LDA run on Hf8C3As2N3 (P-3m1) finished: electronic density of states near the Fermi level (within about 0.4 eV) = 0.261 states/eV per atom